Computed values

| formula | symmetry | theory | remark | result |
|---|---|---|---|---|
| IrYLaO5 | Cm | DFT-r2SCAN | - | unit cell volume 871.0 Å³; number of atoms in the cell 64 |
| AgSc2In | Pmmm | DFT-HSE06 | - | unit cell volume (4 atoms) 85.50 Å³; volume per atom 21.38 Å³ |
| NbMn2 | P63/mmc | DFT-PBEsol | - | unit cell volume (Z = 4) 152.5 Å³ |
| Na2KBN2 | I4/mmm | DFT-r2SCAN | - | unit cell volume 181.8 Å³; number of atoms in the cell 12 |
| Ta3Cr2 | I4/mmm | DFT-r2SCAN | - | unit cell volume 153.4 Å³; number of formula units Z 2; volume per atom 15.34 Å³ |
| elemental selenium | Im-3m | DFT-PBE | - | unit cell volume (6 atoms) 149.9 Å³ |
| NiCs2GeBr6 | P-3m1 | DFT-r2SCAN | - | unit cell volume 333.5 Å³; number of formula units Z 1 |
| Be4Mg2S3Se3 | P3m1 | DFT-PBEsol | - | unit cell volume (12 atoms) 218.7 Å³ |
| Sn2SSe | Pmc2_1 | rev-vdW-DF2 | - | unit cell volume 209.0 Å³; number of formula units Z 2 |
| Fe3MnTe4 | P-42m | DFT-r2SCAN | doubtful | unit cell volume 218.1 Å³; number of formula units Z 1 |
| Ru3Fe | I4/mmm | DFT (LDA) | - | unit cell volume (8 atoms) 99.14 Å³ |
| IrRhSrSi2 | I-4m2 | DFT-r2SCAN | - | unit cell volume 179.0 Å³; number of formula units Z 2 |
| BeB5P3 | P-43m | DFT-PBE | - | unit cell volume (Z = 1) 90.72 Å³ |
| CuFe4Hf5 | P4/mmm | DFT-PBEsol | - | unit cell volume (Z = 1) 151.8 Å³ |
| YTiNi | P4/nmm | DFT-r2SCAN | - | unit cell volume 116.2 Å³; number of atoms in the cell 6 |
| Al6Ni2Co | I4/mmm | PW91 | - | unit cell volume 274.2 Å³; number of formula units Z 2; volume per atom 15.23 Å³ |
| Cu7Ag | Fm-3m | MACE-MPA-0 (machine-learned potential) | - | unit cell volume 411.5 Å³; number of formula units Z 4 |
| HgMgS2 | R-3m | PBEsol+D3(BJ) | - | unit cell volume (hexagonal axes) 274.4 Å³; number of atoms in the cell 12 |
| tetragonal yttrium dicarbide | I4/mmm | DFT-r2SCAN | - | unit cell volume 83.52 Å³; number of formula units Z 2 |
| TiO2 | P42/nmc | LAK | - | unit cell volume 60.70 Å³; number of formula units Z 2 |
| Hg2MgTe3 | Cc | PET-OMat-S+D3(BJ) (machine-learned potential) | - | unit cell volume 824.9 Å³; number of atoms in the cell 24 |
| Al4PAs2Sb | Pm | GFN1-xTB (tight binding) | - | unit cell volume 178.3 Å³; number of formula units Z 1; volume per atom 22.29 Å³ |
| WTa2N3 | P-6 | DFT-PBEsol | - | unit cell volume (Z = 1) 66.21 Å³ |
| InAlLa6C2 | Fm-3m | DFT (LDA) | - | unit cell volume 1084 Å³; number of formula units Z 4; volume per atom 27.10 Å³ |
| SnLiP | R-3m | r²SCAN+rVV10 | - | unit cell volume (hexagonal axes, Z = 6) 366.8 Å³ |
| cubic strontium titanium trioxide | Pm-3m | DFT (LDA) | - | unit cell volume 57.59 Å³; number of formula units Z 1 |
| CuAl3 | Pm-3m | DFT-PBEsol | - | unit cell volume 59.10 Å³; number of atoms in the cell 4 |
| ZnMgP4 | P2_1/c | DFT-r2SCAN | - | unit cell volume (24 atoms) 510.7 Å³; volume per atom 21.28 Å³ |
| Hg2CaBa2 | P4/mbm | r²SCAN+rVV10 | - | unit cell volume (10 atoms) 377.2 Å³ |
| Y8Si3Ge5O28 | P1 | SevenNet-0+D3(BJ) (machine-learned potential) | - | unit cell volume 567.5 Å³; number of formula units Z 1 |
| K2TeCl4 | I4/mmm | r²SCAN+rVV10 | - | unit cell volume (Z = 2) 417.6 Å³; volume per atom 29.83 Å³ |
| GaAg2BO4 | I-4 | DFT-r2SCAN | - | unit cell volume 179.8 Å³; number of formula units Z 2 |